DFT results

orthorhombic BeSiN2; HSE06; calculated E_g (direct) 6.66 eV; crystallographic density D_x 3.26 g/cm^3; formation energy with respect to competing phases -141 meV/atom [observed: density = 3.24 g/cm³ (298 K, X-ray)]
Tl2AgTaS4 (space group C2); HSE06; calculated E_g (direct) 3.04 eV
Rb3TmS3 (space group C2/m); HSE06 (remark: 4f levels left out); calculated E_g (direct) 3.50 eV
Li2Mn2OSe2 (space group I4/mmm); r2SCAN+rVV10; calculated E_g (direct) 1.75 eV
KB3O5 (space group C2); HSE06; calculated E_g (direct) 7.28 eV
(NO)(BrF6) (space group R3); HSE06; calculated E_g (direct) 3.45 eV
CsHg2GaF6 (space group I-4); HSE06; calculated E_g (direct) 4.60 eV; crystallographic density D_x 5.21 g/cm^3; formation energy with respect to competing phases 167 meV/atom
RbVB2O6 (space group P21/c); HSE06; calculated E_g (direct) 5.10 eV
grattarolaite (Fe3O3(PO4)) (space group R3m); PBE; calculated E_g (direct) 0.83 eV
BaHI (space group P4/nmm); HSE06; calculated E_g (direct) 3.67 eV
KBr3 (space group R-3m); HSE06; calculated E_g (direct) 3.26 eV
AgNiBr3 (space group R-3); HSE06; calculated E_g (direct) 3.17 eV
HfSnO4 (space group P2/c); HSE06; calculated E_g (direct) 5.32 eV; crystallographic density D_x 8.29 g/cm^3; formation energy with respect to competing phases 28 meV/atom
RbHSO3 (space group R3m); HSE06; calculated E_g (direct) 7.86 eV
HCN (space group Imm2); HSE06; calculated E_g (direct) 8.43 eV
HgZn2FeS4 (space group P-4m2); HSE06; calculated E_g (direct) 2.42 eV